Computed values

Zr₂O(001) in #58 by r2SCAN -> workfunction 3.2 eV
YMn₂GeC(110) in #63 by r2SCAN -> workfunction 3.1 eV
Pd₃In(0001) in #194, 15.9 Å thick film by rev-vdW-DF2 -> workfunction 5.1 eV
Ir7Rh2 in P-31m, (10-10) surface, 8.1 Å film by r2SCAN+SOC -> workfunction 4.8 eV
VCrMnGe(110) in #216, 6.1 Å thick film by r2SCAN+rVV10 (remark: doubtful) -> workfunction 4.7 eV
YRu₂P₂(001) in #139, top layer P, then 2 Ru by r2SCAN -> workfunction 5.0 eV
Nb₅Bi(130) in #65 by r2SCAN -> workfunction 3.6 eV
C15 NbCo2 in Fd-3m, (111) surface, ending in Nb over Co by r2SCAN -> workfunction 4.1 eV
iron dinitride(101) in #58, top layer N, then Fe by r2SCAN -> workfunction 4.5 eV
orthorhombic calcium ferrate(IV), (121) facet by r2SCAN -> workfunction 5.8 eV
Rh2BeAl in P4/mmm, (110) surface by r2SCAN -> workfunction 4.8 eV
ErSF in P4/nmm, (100) surface, 5.6 Å film by PBEsol (remark: not the ground state; doubtful) -> workfunction 5.6 eV
TbPd2Cu3 in P6/mmm, (20-21) surface by r2SCAN -> workfunction 3.9 eV
MnFe5 in Amm2, (001) surface, ending in Fe over Fe, Fe and Mn by r2SCAN -> workfunction 4.3 eV
MgPtSi(100) in #62, top layer Mg, then Pt by r2SCAN -> workfunction 3.3 eV
Nb₁₀Si₇(101̄0) in #162, top layer 2 Si, then 2 Nb by r2SCAN -> workfunction 4.7 eV
ZrPtSi(101̄0) in #186, 3.6 Å thick film by HSE12s -> workfunction 4.7 eV
VW, (100) thin film, ≈8-Å-thick layer by r2SCAN (remark: doubtful) -> workfunction 3.6 eV
Sc₂TiPt₆Al₃(116) in #139 by r2SCAN -> workfunction 4.2 eV
Y₄Sb₃(100) in #220, top layer 2 Y, then 2 Sb by r2SCAN+rVV10 -> workfunction 3.1 eV
Sc₄TeS₂(001) in #63 by r2SCAN+rVV10 -> workfunction 3.4 eV
Ba₂CaFeO₆(110) in #225, 8.7 Å thick film by HSE06 -> workfunction 5.3 eV
Sc12Ni5In in Immm, (101) surface, no spin by r2SCAN -> workfunction 3.8 eV
Mn₈Ge(301) in #139 by r2SCAN -> workfunction 4.4 eV
LaMn₂Si₂B(001) in #123, top layer half a plane of La, then Si by r2SCAN -> workfunction 2.1 eV
Y4Ge3 in I-43d, (110) surface, ending in half a plane of Ge over YGe by r2SCAN -> workfunction 3.7 eV
La₅Rh₃Se₂(101̄2) in #164 by r2SCAN -> workfunction 2.6 eV
B27 hafnium monoboride(210) by LDA -> workfunction 4.2 eV
Sr2AgAl in P21/m, (100) surface, 11.9 Å film by HSE06 -> workfunction 2.8 eV
La₃MgO(111) in #221, top layer O, then La₃Mg by r2SCAN+rVV10 -> workfunction 3.4 eV
Mn₂Ga₂Si(0001) in #164, 5.0 Å thick film by r2SCAN -> workfunction 4.5 eV
HfTa₅Mo₄(110) in #123, 4.5 Å thick film by HSE12 -> workfunction 4.5 eV